CuPd(110) on Pd2Si(11−21) (Fe2P structure) | r²SCAN+rVV10 | separation work: 3.38 J m-2 | metal–substrate work of adhesion Wa (not exceeding 2σ_metal): 3.38 J m-2 | Young contact angle θY: 43 ° | equilibrium interface separation deq: 1.64 angstrom
Sc3Na2KSe6 (Cm) | PBEsol | static dielectric constant ε0: 17.2
catamarcaite Cu6GeWS8 | r²SCAN | root-mean-square displacement of Cu along one axis at 298 K: 0.115 angstrom | root-mean-square displacement of Ge along one axis at 298 K: 0.084 angstrom | root-mean-square displacement of W along one axis at 298 K: 0.081 angstrom | root-mean-square displacement of S along one axis at 298 K: 0.094 angstrom
PbPa2O6 (P-3m1), at 300 K | r²SCAN | median heat-carrier MFP: 5.7 nm | thermal-conductivity-weighted median phonon group velocity: 2.2 km/s | median lifetime of the phonons responsible for heat conduction: 3.1 ps
PtNi3Si4 (Pm) | r²SCAN | elastic stiffness C11: 302 GPa | elastic stiffness C12: 161 GPa | elastic stiffness C13: 109 GPa | elastic stiffness C22: 251 GPa | elastic stiffness C23: 147 GPa | elastic stiffness C33: 266 GPa
bismuth telluride (Bi2Te3) (Fmm2) | r²SCAN+rVV10 | in-plane electron mass: 0.11 m0 | electron effective mass mn* (density of states): 0.15 m0 | NC (300 K): 1.5e+18 cm⁻³ | energy separation to the next conduction band: 0.58 eV | hole effective mass: 0.37 m0 | effective mass of holes within the layers: 0.37 m0 [expt.: Bi2Te3 (R-3m): hole mass 0.21 m_e (300 K)]
AlBeKH6 (P312) | r²SCAN | E above hull: 64 meV per atom | cohesion energy: 2.62 eV per atom | theoretical density: 1.41 g/cm3
LaSbS2Br2 (P21/c), Br on the S site, Wyckoff 4e, x = 0.16, y = 0.07, z = 0.81 | r²SCAN+rVV10 with HSE06 band edges (remark: further charges may be stable) | photoluminescence linewidth at 300 K for recombination of a valence-band hole with the defect in charge state 0: 0.46 eV
WBaF6 (Fm-3m), uniaxially strained by +1% along [001] | vdW-DF3-opt1 (remark: doubtful: the average over energy may be far from the value at the Fermi level itself, and can even change the other way) | density of states within about 0.2 eV of the Fermi energy: 1.940 states/eV per atom
LiEu2CN2Br3 (Fd-3m) | r²SCAN | mean force-constant self-term for Li: 17 N/m | mean force-constant self-term for Eu: 86 N/m | mean force-constant self-term for C: 867 N/m | mean force-constant self-term for N: 489 N/m | mean force-constant self-term for Br: 39 N/m
barium dititanate (BaTi2O5) (Pnma), (0 1 0) surface | r²SCAN | surface formation energy: 0.84 J m-2
α-silicon nitride (P31c), Sr on the Si site, Wyckoff position 6c at (0.08, 0.51, 0) | DD-RSH-CAM | transition level (+4/+3) above Ev: 0.69 eV | transition level (+4/+3) below Ec: 6.60 eV | donor level (+1/0) above Ev: 1.35 eV | donor level (+1/0) below Ec: 5.95 eV | acceptor level (0/−1) above Ev: 3.40 eV | acceptor level (0/−1) below Ec: 3.90 eV